LuAsO4 in P21/c by MACE-MPA-0 (machine-learned potential) => cell volume V 265.0 Å³, number of formula units Z 4